{"formula": "Ir5 Ta4 Ti1", "sg": "No. 123", "xc": "r²SCAN", "mean Bader charge (Ti) [e]": 1.55, "mean Bader charge (Ta) [e]": 1.30, "mean Bader charge (Ir) [e]": -1.35}
{"formula": "Au1 Si1 Y2", "sg": "No. 38", "xc": "r²SCAN", "shear modulus [GPa]": 50.5, "Young's modulus [GPa]": 127, "Poisson ratio": 0.26, "density [g/cm³]": 7.15, "hydrostatic bulk modulus [GPa]": 89.0, "universal anisotropy index": 0.35}
{"formula": "As1 Sb1 Sn1 Zn1", "sg": "No. 9", "case": "As vacancy (V_As), under the most favorable growth conditions for the defect", "xc": "r²SCAN+rVV10 with HSE06 band edges", "formation energy with Fermi level at valence band top (charge 0) [eV]": 1.47, "formation energy with Fermi level at valence band top (charge -1) [eV]": 1.48}
{"formula": "P3̄m1 CaZn₂P₂(0001) contacted by P6₃/mmc Ti₂AlN(0001)", "xc": "r²SCAN+rVV10 with HSE06 band edges", "remark": "this method failed a lab check: a barrier's change between two metals on one substrate", "electron barrier [eV]": 0.57, "hole barrier [eV]": 0.93}
{"formula": "Bi2TiO5", "sg": "C2/c", "xc": "r²SCAN", "electron density of states mass [m_e]": 2.6, "effective density of conduction states at 300 K [per cm³]": 1.1e+20, "distance to the next conduction band [eV]": 0.00, "hole mass [m_e]": 5.4, "hole density of states mass [m_e]": 7.5, "effective density of valence states at 300 K [per cm³]": 5.2e+20}
{"formula": "Ge1 Nb1 Sb1", "sg": "No. 129", "case": "121Sb Mössbauer parameters", "xc": "r²SCAN", "isomer shift against InSb (Sb) [mm/s]": 0.76, "quadrupole coupling (Sb) [mm/s]": -1.72, "field gradient Vzz (Sb) [×10²¹ V/m²]": 3.93, "field gradient's asymmetry (Sb)": 0.00}
{"formula": "Ga1 H1 I1 P1", "sg": "No. 156", "xc": "r²SCAN with independent particles and HSE06's gap, at long wavelengths", "long-wave birefringence by independent particles": 0.002, "long-wave refractive index by independent particles": 2.42}
{"formula": "Fe3 Mn1 Nb2", "sg": "No. 194", "xc": "r²SCAN", "remark": "metallic, and in good metals electrons carry most of the heat", "bulk over shear modulus": 1.80, "longitudinal sound speed [km/s]": 5.89, "transverse sound speed [km/s]": 3.33, "mean sound speed [km/s]": 3.70, "Debye temperature [K]": 460, "minimum lattice thermal conductivity [W/(m K)]": 1.2}